Calculated properties

Crystal & Symmetry & Theory & Result \\
\hline
Sr$_{2}$Zn$_{2}$InGa$_{5}$ & C2 & DFT-r2SCAN & cell volume V 427.8 Å³; number of formula units Z 2 \\
Sn2OF2 & C2/m & rev-vdW-DF2 & unit cell volume (20 atoms) 373.5 Å³; volume per atom 18.67 Å³ \\
LiYb$_{2}$AlSn$_{2}$ & P$\bar{6}$m2 & DFT-r2SCAN & unit cell volume 139.4 Å³; number of formula units Z 1 \\
InSbS & C2/m & r2SCAN+rVV10 & unit-cell volume 353.6 Å³; number of atoms in the cell 12; volume per atom 29.47 Å³ \\
GaN (gallium(III) nitride) & Pm$\bar{3}$n & DFT-HSE06 & volume of the conventional unit cell 167.2 Å³; number of formula units Z 6 \\
ScGe$_{2}$ (scandium digermanide) & Cmcm & PET-OMAD-S (machine-learned potential) & unit cell volume 212.8 Å³; number of formula units Z 4 \\
Sc$_{6}$As$_{5}$S & C2/m & DFT-r2SCAN & unit cell volume (24 atoms) 481.4 Å³; volume per atom 20.06 Å³ \\
In3AlP4 & P-4m2 & PET-OMat-S (machine-learned potential) & volume of the unit cell 199.0 Å³; number of formula units Z 1 \\
ZrRu2Sb & P4/mmm & PET-MAD-S 1.6 (machine-learned potential) & unit cell volume (Z = 1) 67.34 Å³ \\
LiBa2Sb3 & I4mm & r2SCAN+rVV10 & conventional cell volume 380.6 Å³; number of atoms in the cell 12; volume per atom 31.72 Å³ \\
Au$_{2}$GaSb & R3m & DFT-r2SCAN & cell volume V (hexagonal axes) 256.1 Å³; number of atoms in the cell 12; volume per atom 21.34 Å³ \\
MoRh$_{6}$Al & P4/mmm & PET-OMAD-S (machine-learned potential) & volume of the conventional unit cell 108.8 Å³; number of atoms in the cell 8; volume per atom 13.60 Å³ \\
Cs$_{2}$BaPbCl$_{6}$ & P4/mmm & PBEsol+D3 & conventional cell volume (Z = 1) 375.0 Å³ \\
PoO$_{2}$ (polonium dioxide) & Fm$\bar{3}$m & r2SCAN+D4 & unit cell volume 160.8 Å³; number of formula units Z 4; volume per atom 13.40 Å³ \\
MoPt$_{2}$Cu & I4/mmm & DFT-r2SCAN & cell volume V 115.0 Å³; number of atoms in the cell 8 \\
CuInTe$_{2}$ (copper indium telluride) & Cm & HSEsol & unit cell volume 235.1 Å³; number of atoms in the cell 8 \\
CaZnIn$_{2}$ & I4/mcm & r2SCAN+rVV10 & unit cell volume (Z = 4) 374.1 Å³; volume per atom 23.38 Å³ \\
TaSbO$_{5}$ & P2/m & DFT-PBEsol & cell volume (Z = 2) 171.8 Å³; volume per atom 12.27 Å³ \\
1T-vanadium diselenide & P$\bar{3}$m1 & optB88-vdW & unit cell volume (3 atoms) 61.26 Å³; volume per atom 20.42 Å³ \\
Sn$_{3}$Si$_{2}$ & Imm2 & SevenNet-l3i5 (machine-learned potential) & unit cell volume 581.1 Å³; number of formula units Z 4; volume per atom 29.05 Å³ \\
TaVPd$_{14}$ & P4/mmm & DFT-r2SCAN & cell volume 238.7 Å³; number of formula units Z 1 \\
rock-salt calcium telluride & Fm$\bar{3}$m & LAK & unit cell volume 268.4 Å³; number of atoms in the cell 8 \\
Cs$_{2}$H$_{2}$FCl$_{3}$ & Fmm2 & DFT-HSE06 & unit-cell volume (32 atoms) 933.7 Å³ \\
SrMg$_{2}$Rh$_{2}$ & P4/mbm & PET-MAD-S 1.6 (machine-learned potential) & unit-cell volume (Z = 2) 189.2 Å³; volume per atom 18.92 Å³ \\
LaY & P-6m2 & SevenNet-l3i5 (machine-learned potential) & cell volume 70.01 Å³; number of atoms in the cell 2 \\
BaLuPd$_{2}$Ga$_{2}$ & P$\bar{3}$m1 & SCAN+rVV10 & unit-cell volume 133.5 Å³; number of atoms in the cell 6 \\
NaLiAu4 & F-43m & DFT-r2SCAN & unit-cell volume 471.6 Å³; number of formula units Z 4 \\
La$_{4}$OsRhFe$_{2}$Si$_{8}$ & Cm & DFT-r2SCAN & unit cell volume (Z = 2) 595.4 Å³; volume per atom 18.61 Å³ \\
wurtzite indium(III) antimonide & - & MACE-MPA-0+D3(BJ) (machine-learned potential) & unit cell volume (4 atoms) 138.8 Å³ \\
Mg$_{4}$ZnSe$_{5}$ & I4/m & WC & unit cell volume (20 atoms) 407.0 Å³ \\
Sr$_{2}$Pt$_{4}$AuSn$_{3}$ & P$\bar{4}$m2 & DFT-r2SCAN & unit-cell volume 227.8 Å³; number of formula units Z 1 \\
L12 TaIr$_{3}$ & Pm$\bar{3}$m & rev-vdW-DF2 & cell volume 59.39 Å³; number of atoms in the cell 4 \\